Calculated properties

Within AM05, KLaZrTiO$_{6}$ in I-4, #82 is found to have a cell volume (Z = 2) of 254.6 Å³.